[MACE-MPA-0+D3(BJ) (machine-learned potential)] LiGaSi2O6 (C222, #21): lowest q = 0 optical phonon frequency ν_opt (minus sign if imaginary) = -54.01 cm⁻¹
[r2SCAN+rVV10 with HSE06 band edges] Cs3Bi2Br9 (P-3m1), interstitial H (remark: further charges may be stable): (-1/+1) level relative to the valence band maximum = 1.79 eV, (-1/+1) level's depth below the conduction band minimum = 1.34 eV